Simulation summary

crystal  symmetry  system  method  vacancy-mediated Na migration barrier (MLIP) [eV]
NaYCl4  P-1, triclinic  ion: Na, by: vacancy, directions: 1  a learned potential (on structures that it relaxed and DFT didn't)  0.23